At the SevenNet-l3i5 (machine-learned potential) level, HfZrTi2O8 [P422] shows a unit-cell volume (12 atoms) of 128.7 Å³.
At the r2SCAN+U level, BaNiO3 [P63cm] shows a unit-cell volume (Z = 6) of 397.5 Å³ and a volume per atom of 13.25 Å³.